Simulation summary

Task: estimate the r2SCAN+SOC result for MgCd<sub>2</sub>O<sub>3</sub> [P-3m1, No. 164] (remark: The undoped crystal's own electrons and holes change the coefficient by 10 μV/K or more up to 10¹⁸ per cm³ at 900 K, and the second set's often at heavier doping and lower temperature too. Those values hang on the gap, and on giving electrons and holes the same relaxation time. r2SCAN usually makes a gap too narrow. HSE06 gives these bands a gap of 2.08 eV).
Answer: undoped Seebeck coefficient (900 K) -430 μV/K

Task: estimate the r2SCAN+SOC result for BaGaAsO [P6<sub>3</sub>mc, No. 186].
Answer: undoped Seebeck coefficient (a, 600 K) -757 μV/K, undoped Seebeck coefficient (a, 900 K) -540 μV/K, undoped Seebeck coefficient (c, 600 K) 557 μV/K and undoped Seebeck coefficient (c, 900 K) 478 μV/K

Task: estimate the HSE06+SOC result for Sr2Ca3Sb4 [P21/c].
Answer: undoped Seebeck coefficient (300 K) -83 μV/K, undoped Seebeck coefficient (600 K) -108 μV/K and undoped Seebeck coefficient (900 K) -115 μV/K

Q: What does HSE06+SOC give for silicon monoselenide [Cmc2<sub>1</sub>, No. 36]?
A: The undoped Seebeck coefficient (600 K) is -267 μV/K and the undoped Seebeck coefficient (900 K) is -185 μV/K.

Task: estimate the r2SCAN+SOC result for MgCdGe<sub>2</sub>P<sub>4</sub> [I-4, No. 82].
Answer: undoped Seebeck coefficient (a, 900 K) -219 μV/K and undoped Seebeck coefficient (c, 900 K) -195 μV/K

Task: estimate the HSE06+SOC result for α-Mg3Bi2 [P-3m1].
Answer: undoped Seebeck coefficient (a, 300 K) -45 μV/K, undoped Seebeck coefficient (a, 600 K) -76 μV/K, undoped Seebeck coefficient (a, 900 K) -96 μV/K, undoped Seebeck coefficient (c, 300 K) -23 μV/K, undoped Seebeck coefficient (c, 600 K) -37 μV/K and undoped Seebeck coefficient (c, 900 K) -45 μV/K

Q: What does HSE06+SOC give for HgZn2Se3 [Cc]?
A: The undoped Seebeck coefficient (900 K) is -530 μV/K.

Task: estimate the r2SCAN+SOC result for Ca<sub>3</sub>BiP [Pnma, No. 62] (remark: The undoped crystal's own electrons and holes change the coefficient by 10 μV/K or more up to 10¹⁸ per cm³ at 900 K, and the second set's often at heavier doping and lower temperature too. Those values hang on the gap, and on giving electrons and holes the same relaxation time. r2SCAN usually makes a gap too narrow).
Answer: undoped Seebeck coefficient (a, 600 K) -280 μV/K, undoped Seebeck coefficient (a, 900 K) -210 μV/K, undoped Seebeck coefficient (b, 600 K) 418 μV/K, undoped Seebeck coefficient (c, 600 K) -447 μV/K and undoped Seebeck coefficient (c, 900 K) -306 μV/K

Task: estimate the r2SCAN+SOC result for copper(I) azide [I4<sub>1</sub>/amd, No. 141] (remark: The undoped crystal's own electrons and holes change the coefficient by 10 μV/K or more up to 10¹⁸ per cm³ at 900 K, and the second set's often at heavier doping and lower temperature too. Those values hang on the gap, and on giving electrons and holes the same relaxation time. r2SCAN usually makes a gap too narrow. HSE06 gives these bands a gap of 2.03 eV).
Answer: undoped Seebeck coefficient (a, 600 K) 77 μV/K, undoped Seebeck coefficient (a, 900 K) 61 μV/K, undoped Seebeck coefficient (c, 600 K) -145 μV/K and undoped Seebeck coefficient (c, 900 K) -81 μV/K

Q: What does r2SCAN+SOC give for half-Heusler ScPdSb [F-43m] (remark: The undoped crystal's own electrons and holes change the coefficient by 10 μV/K or more up to 10¹⁸ per cm³ at 300 K, up to 10¹⁹ at 600 K and up to 10²⁰ at 900 K, and the second set's often at heavier doping and lower temperature too. Those values hang on the gap, and on giving electrons and holes the same relaxation time. HSE06 gives these bands a gap of 0.40 eV)?
A: The undoped Seebeck coefficient (300 K) is 148 μV/K, the undoped Seebeck coefficient (600 K) is 61 μV/K and the undoped Seebeck coefficient (900 K) is 40 μV/K.

Q: What does HSE06+SOC give for pyrite-type platinum diantimonide?
A: The undoped Seebeck coefficient (300 K) is 153 μV/K, the undoped Seebeck coefficient (600 K) is 113 μV/K and the undoped Seebeck coefficient (900 K) is 80 μV/K.

Q: What does r2SCAN+SOC give for TbSF [P4/nmm]?
A: The undoped Seebeck coefficient (a, 900 K) is -396 μV/K and the undoped Seebeck coefficient (c, 900 K) is -720 μV/K.

Task: estimate the HSE06+SOC result for KSe<sub>3</sub> [C2, No. 5].
Answer: undoped Seebeck coefficient (600 K) -184 μV/K and undoped Seebeck coefficient (900 K) -125 μV/K

Q: What does r2SCAN+SOC give for MgZn<sub>4</sub>O<sub>5</sub> [P3m1, No. 156]?
A: The undoped Seebeck coefficient (a, 900 K) is -619 μV/K.

Task: estimate the HSE06+SOC result for Ag2CdSnSe4 [I-42m].
Answer: undoped Seebeck coefficient (600 K) -413 μV/K and undoped Seebeck coefficient (900 K) -269 μV/K

Task: estimate the r2SCAN+SOC result for ZrCuSiP [P4/nmm, No. 129] (remark: The undoped crystal's own electrons and holes change the coefficient by 10 μV/K or more up to 10²¹ per cm³ at 300 K, up to 10²¹ at 600 K and up to 10²¹ at 900 K, and the second set's often at heavier doping and lower temperature too. Those values, of which some even have their sign reversed, hang on the overlap, and on giving electrons and holes the same relaxation time. r2SCAN can close a real gap. HSE06 gives these bands no gap).
Answer: undoped Seebeck coefficient (a, 600 K) -15 μV/K, undoped Seebeck coefficient (a, 900 K) -19 μV/K, undoped Seebeck coefficient (c, 600 K) -4 μV/K and undoped Seebeck coefficient (c, 900 K) -4 μV/K